Simulation summary

| Crystal | Space group | Case | Functional | Remark | Result | experiment |
|---|---|---|---|---|---|---|
| C18H11F | P21 | - | r2SCAN+rVV10 shifted to the HSE06 gap | - | n(0) 2.13; electronic dielectric constant 4.52; refractive index at 589 nm 2.54; Δn (long-wavelength limit) 1.103; optical birefringence at 589 nm 1.744; optical absorption edge at 1 μm⁻¹ (direct transitions only) 2.34 eV | - |
| CaRh2Zn2 | P4/mbm | - | r2SCAN | - | DOS at the Fermi level 0.34 per eV per atom | - |
| Ti2FePt | P4/mmm | - | SevenNet-l3i5 (machine-learned potential) | doubtful: it relaxed to a cell whose proportions differ from the given one's by over 8% | min. optical phonon freq. at Γ (imag. as negative) 101.0 cm^-1 | - |
| Ba4HfS6 | R-3c | - | r2SCAN+rVV10 | without LO-TO splitting | highest phonon wavenumber at q = 0 (without LO–TO splitting) 328 cm^-1 | - |
| Pb2TeO5 | C2/c | - | r2SCAN | - | NLO coefficient d_powder 0.00 pm/V; largest nonlinear optical coefficient d with fundamental and second harmonic polarised in the same direction 0.00 pm/V | - |
| BaScSiF | P4/nmm | - | B1WC | - | calculated minimum direct band gap 1.591 eV | - |
| face-centered cubic Ag | - | - | PBEsol | - | N(E) within ~0.2 eV of E_F 0.263 states/eV per atom; Fermi velocity averaged over the Fermi surface 14.19 10⁵ m/s; isotropically averaged Drude plasma energy 9.188 eV; orientationally averaged ρλ figure of merit 8.379 10⁻¹⁶ Ω m² | plasma energy = 9.2 eV (Drude plasma energy) |
| LaYS3 | P21/m | 600 K | r2SCAN | - | median mean free path of heat-carrying phonons 9.3 nm; median v_g (heat carriers) 2.3 km s⁻¹; median lifetime of heat-carrying phonons 3.7 ps | - |